DFT results

crystal & symmetry & theory & remark & net magnetization [μ_B/atom] \\
\hline
NaOsAlH$_6$ & P312, no. 149 & r²SCAN+rVV10 & - & 0.00 \\
In$_2$SiBr$_6$ & Fm-3m, no. 225 & optB86b-vdW & - & 0.00 \\
Mg$_4$MnS$_5$ & I4/mmm, no. 139 & r²SCAN & - & 0.00 \\
BiCr$_3$Se$_6$ & C2/m, no. 12 & r²SCAN+rVV10 & - & 0.90 \\
Mg2Pd6B & Fm-3m & r²SCAN & - & 0.00 \\
NaMgPtH$_6$ & F-43m, no. 216 & r²SCAN & - & 0.00 \\
perovskite SrHfS$_3$ & - & r²SCAN & - & 0.00 \\
CsSb(PO4)2 & P-3 & GGA-PBE & - & 0.00 \\
LuMo$_6$Se$_8$ & R-3, no. 148 & r²SCAN & - & 0.00 \\
Ti$_2$OsIr & P4/mmm, no. 123 & r²SCAN & - & 0.00 \\
Au$_2$TlSb & P-6m2, no. 187 & r²SCAN & - & 0.00 \\
Na$_3$TaS$_4$ & I-43m, no. 217 & r²SCAN & - & 0.00 \\
ScBeC & P6$_3$/mmc, no. 194 & r²SCAN & - & 0.00 \\
Li2NbSbO6 & R3 & r²SCAN & - & 0.00 \\
Ti$_2$NbSbTe$_5$ & Cm, no. 8 & r²SCAN+D4 & - & 0.00 \\
Sn2WO5 & C2/m & r²SCAN & - & 0.00 \\
α-SnO & P4/nmm & vdW-DF-cx & - & 0.00 \\
Hg$_5$In$_2$Te$_8$ & I-4m2, no. 119 & GGA-PBE & - & 0.00 \\
ordered PdCd$_{0.5}$Zn$_{0.5}$ & P4/mmm, no. 123 & GGA-PBEsol & - & 0.00 \\
GeClF & P2$_1$2$_1$2$_1$, no. 19 & r²SCAN+rVV10 & - & 0.00 \\
Ca$_3$PbTi$_4$O$_{12}$ & Pm, no. 6 & r²SCAN+rVV10 & - & 0.00 \\
Ta$_4$NiP & P4/mcc, no. 124 & r²SCAN+rVV10 & - & 0.00 \\
BaFe$_2$N$_2$ & Ibam, no. 72 & r²SCAN & - & 0.00 \\
TlReO$_4$ & I4$_1$/amd, no. 141 & r²SCAN & - & 0.00 \\
orthorhombic AlCsTe$_4$Zn$_2$ & Ama2 & r²SCAN & - & 0.00 \\
LaOsC$_2$ & Cc, no. 9 & r²SCAN & - & 0.00 \\
Li$_2$CaI$_4$ & I-4, no. 82 & r²SCAN+rVV10 & - & 0.00 \\
BiAlSeCl$_4$ & I-4, no. 82 & r²SCAN+rVV10 & - & 0.00 \\
Nd$_2$GeS & I4$_1$/amd, no. 141 & r²SCAN+rVV10 & 4f moments left out & 0.00 \\
Co$_2$SiO$_4$ & Pmn2$_1$, no. 31 & r²SCAN+U & - & 0.00 \\
ZrWO$_5$ & Cmcm, no. 63 & GGA-PBE & - & 0.00 \\
NaZn4P3 & R-3m & r²SCAN & - & 0.00 \\